Calculated properties

LaYRuPd (F4̄3m), (110) facet, t_film = 4.9 Å; PBEsol+DMFT; maximum long-time d-shell magnetic moment in the paramagnetic phase 0.107 Bohr magnetons; largest instantaneous d-shell moment m_inst 1.472 Bohr magnetons; quasiparticle mass enhancement factor m*/m_b 1.062
Ca₃MgMnO₆ (R3̄c); r2SCAN+U and HSE06; highest polar LO phonon frequency 705 1/cm